Computed values

| crystal | symmetry | system | method | remark | result |
|---|---|---|---|---|---|
| YSc3Se6 | P21/m | F on Se's site, site 2e at 0.45 0.25 0.11 | HSE06 | - | E(+/0) - E_VBM 1.14 eV; donor ionization energy (+/0) 0.03 eV |
| ordered PbZr0.5Ti0.5O3 | R3m | mobile electrons | r²SCAN + spin-orbit coupling | - | S (600 K, doping 1e+18 cm⁻³) -765 uV/K; S (600 K, doping 1e+19 cm⁻³) -567 uV/K; S (600 K, doping 1e+20 cm⁻³) -370 uV/K; S (600 K, doping 1e+21 cm⁻³) -183 uV/K |
| Cu2SSe3SnZn | P1 | S vacancy (V_S), optimal growth conditions for forming the defect | r²SCAN with HSE06 band edges | further charges may be stable | formation energy at the VBM for charge state 0 1.25 eV |
| ordered Hf0.5Ti0.5S3 | Pm | - | HSE06 + spin-orbit coupling | - | ratio of electrical conductivity to relaxation time at 900 K without doping 0.0011 ×10¹⁸ per Ω m s |
| HgNa2SiTe4 | I-4 | - | r2SCAN | - | calculated density 4.59 g/cm³; energy above the convex hull of competing phases 39 meV per atom; E_coh per atom 2.57 eV per atom |
| Cu2GaNiSc4(11-20) slab | R-3m | 9.1 Å thick | PBEsol | - | γ_surf 1.38 J/m^2 |
| CdN8Na4U3 | R-3m | C at the N position (C_N), Wyckoff site 6c, atomic coordinates 0, 0, 0.23 | DD-RSH-CAM | - | E(3+/2+) - E_VBM 0.90 eV; E_CBM - E(3+/2+) 1.88 eV |
| CuFe2Ga | P4/mmm | - | r2SCAN | - | interband contribution to ε2 at 3 eV 9.5; interband contribution to ε2 at 5 eV 11 |
| Gd4Mo4O11 | Pbam | - | r²SCAN+U | - | incompressibility 132 GPa |
| Co2Ge2LaZr | P-3m1 | - | r2SCAN | - | enthalpy of formation -0.62 eV per atom |
| Se2SnTe2Zr | P2/m | - | rVV10 | - | cell volume per atom 30.2 Å3/atom |
| ordered In0.5Ga0.5P0.25As0.75 | R3m | +3% (10-10) biaxial strain, out-of-plane dimension fixed | r2SCAN | - | minimum optical phonon frequency ω_min at the Γ point (imaginary modes negative) 41.32 1/cm |
| BeHgTe2 | I-42d | - | the study of doping limits (r²SCAN+rVV10, against HSE06's band edges) | - | n-type Fermi-level limit below EC 0.79 eV; p-type Fermi-level pinning energy above the valence-band maximum -0.54 eV; lower of the n-type and p-type doping limits -0.54 eV |
| AlLa2Ru2 | Cmce | - | r2SCAN | - | La-site Vzz -12.5 ×10²¹ V/m²; η of the EFG at La 0.39; modulus of the lanthanum nuclear quadrupole coupling e²Qq/h 62.1 MHz; highest pure quadrupole resonance frequency of lanthanum 13.1 MHz; Ru-site Vzz -16.2 ×10²¹ V/m²; η of the EFG at Ru 0.55 |
| cryolite-type CrF6Na3 | - | - | r²SCAN+U | - | K/G 1.93; compressional wave velocity 5.35 km/s; transverse acoustic velocity 2.97 km/s; Debye-averaged speed of sound 3.30 km/s; TD 428 K; minimum lattice contribution to the thermal conductivity 1.2 W/(m·K) |
| GaGeRh2Y | P4/nmm | - | r2SCAN | - | enthalpy of formation -0.94 eV per atom |